ZnBaTeO5 in C2/c, monoclinic by HSE06 -> theoretical least direct gap 3.32 eV, theoretical band gap with spin-orbit coupling 3.32 eV, theoretical least direct gap with spin-orbit coupling 3.32 eV